Computed values

crystal; space group; method; mean atomic volume [Å3/atom]
Y4CGa2; I4/mmm, No. 139; vdW-DF-cx; 23.5